Calculated properties

Within DFT (r2SCAN), AlV₅ (space group Cmmm) is found to have a Vzz(Al) of 1.45 ×10²¹ V/m², a quadrupole asymmetry parameter for aluminum of 0.53, an unsigned quadrupole coupling constant (QCC) of Al of 5.13 MHz and a highest Al NQR frequency of 1.47 MHz. Within PET-MAD-S 1.6 (machine-learned potential), Cu₂RbFrTe₂ (space group Cm) is found to have an atomic volume of 35 A^3/atom. AgAu6Al2 (space group Amm2) was studied in DFT (r2SCAN), where its elastic constant C11 equals 146 GPa, its elastic constant C12 equals 78.7 GPa, its elastic constant C13 equals 88.8 GPa, its elastic constant C22 equals 101 GPa, its elastic constant C23 equals 85.5 GPa and its elastic constant C33 equals 150 GPa. the cubic rubidium chloride (100)/cubic indium antimonide (100) interface was studied in r²SCAN+rVV10 with HSE06 band edges, where its hole barrier from RbCl into InSb equals -3.67 eV and its electron barrier from InSb into RbCl equals 2.53 eV. Pd₂VTa (space group P4mm) was studied in LAK (remark: doubtful: the cells may be in different spin or electronic states, so their differences needn't come from the stated change), where its density of states N(E) averaged over approximately EF ± 0.4 eV equals 0.621 states/eV per atom. Ag₃Ca₅ (space group I4/mcm) was studied in DFT (r2SCAN), where its absorptive part of the interband relative permittivity at 0.5 eV equals 80, its absorptive part of the interband relative permittivity at 0.75 eV equals 49, its absorptive part of the interband relative permittivity at 1 eV equals 34, its absorptive part of the interband relative permittivity at 1.25 eV equals 21, its absorptive part of the interband relative permittivity at 1.5 eV equals 13 and its absorptive part of the interband relative permittivity at 2 eV equals 5.8. Ga₂Mg₅La (space group Immm) was studied in DFT (r2SCAN), where its La 5d contribution to N(EF) in states per eV per La atom equals 0.88, its La 4f contribution to N(EF) in states per eV per La atom equals 0.10, its Ga 4s contribution to N(EF) in states per eV per Ga atom equals 0.027 and its Ga 4p contribution to N(EF) in states per eV per Ga atom equals 0.47. Within hybrid DFT (HSE06), Sn₂SiC (space group P3m1) (ε_[0001] = +1%, uniaxial) is found to have an atomic volume of 21 A^3/atom.